DFT results

BrGa2Sb in P-6m2, no. 187 by rev-vdW-DF2 → unit cell volume 242.7 Å³, number of formula units Z 2, volume per atom 30.34 Å³
Fe2RuCd in Fm-3m by SevenNet-l3i5 (machine-learned potential) → unit cell volume 235.4 Å³, number of formula units Z 4
VPd2Pt in P4/mmm by DFT-PBEsol → unit cell volume (4 atoms) 56.92 Å³
Al3CuNiRu in Amm2, no. 38 by DFT-PBEsol → unit cell volume (Z = 2) 152.1 Å³